Calculated properties

Cu3S2Se2Ta (space group Cmm2, #35) | r²SCAN | max. thickness-shear k²: 1.4 % | largest thin-film piezoelectric coefficient e_31,f: 0.15 C/m2 | largest energy harvesting figure of merit e_31,f²/ε: 0.38 GPa
Al5Co2NiRu2 (space group Amm2, #38), (010) face, 6.1 Å thick | GGA-PBEsol | net magnetic moment μ: 0.03 μB/atom
CuNi5 (space group Amm2, #38) | r²SCAN | avg. Bader vol. (Ni): 10.7 Å^3 | avg. Bader vol. (Cu): 10.6 Å^3
InMo3Te3 (space group P63/m) | r²SCAN+SOC (remark: The undoped crystal's own electrons and holes change the coefficient by 10 μV/K or more up to 10²⁰ per cm³ at 300 K, up to 10²⁰ at 600 K and up to 10²⁰ at 900 K, and the second set's often at heavier doping and lower temperature too. Those values, of which some even have their sign reversed, hang on the overlap, and on giving electrons and holes the same relaxation time. r2SCAN can close a real gap) | thermopower of the undoped material at 300 K assuming DOS-proportional scattering: 25 uV/K | thermopower of the undoped material at 600 K assuming DOS-proportional scattering: 18 uV/K | thermopower of the undoped material at 900 K assuming DOS-proportional scattering: 17 uV/K
Na3NpO4 (space group Fmmm, #69) | r²SCAN+U | maximum sphere-projected spin moment: 1.72 μB
Br6PdRu (space group C2/m, #12) | HSE | computed band gap E_g: 1.46 eV
LuMoO6Ra2 (space group Immm, #71) | r²SCAN+U | mean Bader charge on radium atoms: 1.61 e | mean Bader charge on lutetium atoms: 2.18 e | mean Bader charge on molybdenum atoms: 2.63 e | mean Bader charge on oxygen atoms: -1.34 e
La2SnAs (space group Cmcm) | r²SCAN+rVV10 | ħω_p: 2.19 eV | v_F,rms: 3.33 ×10⁵ m/s | ρ_0λ product: 38.8 ×10⁻¹⁶ Ω m² | minimum plasma frequency: 1.69 eV | maximum Drude plasma frequency: 2.79 eV | ρλ product along the best axis: 23.1 ×10⁻¹⁶ Ω m²
MnRbS3Zr (space group Cmcm, #63) | r²SCAN | spin polarization of the current: -100 %
As2Nd3Se (space group Immm, #71) | isotropic Eliashberg theory in r²SCAN | T_c (iso. Eliashberg, r2SCAN, incl. any SOC correction): 0.0 K
CuNiO4Sn (space group Imma, #74) | r²SCAN+U | net magnetic moment μ: 0.00 μB/atom
Ca2Ir3PtSn4 (space group P-4m2, #115) | r²SCAN | Fermi-level density of states: 0.55 per eV per atom
Hf2Na2O5 (space group C2/m, #12), -0.75% strain applied along the [100] axis | GGA-PBEsol | lowest optical-branch frequency at the BZ center (negative for an imaginary mode): 33.07 cm^-1 | average ε_∞: 3.094 | n_∞ (orientational average): 1.759
diamond-cubic germanium (space group Fd-3m, #227), C_{Ge}-Si_{Ge} associate | r²SCAN | E_rel (lowest found at r = 4.01 Å, q = 0, zero at the nearest pair): 0.15 eV | E_rel (lowest found at r = 4.71 Å, q = 0, zero at the nearest pair): 0.11 eV | E_rel (lowest found at r = 5.68 Å, q = 0, zero at the nearest pair): 0.12 eV
IGZO (InGaZnO4) (space group P2/m, #10), Sn_{In}-W_{In} associate, modeled as an ordered alloy | PBE0 | charge-state transition level (3+/2+) referenced to the VBM: 2.65 eV
IrMgNa2O4 (space group P2/m, #10) | r²SCAN | EFG V_zz (Mg): 0.97 ×10²¹ V/m² | Mg quadrupolar asymmetry parameter η_Q: 0.92 | Mg quadrupolar coupling constant C_Q (absolute value): 4.65 MHz | highest-frequency Mg NQR line: 1.24 MHz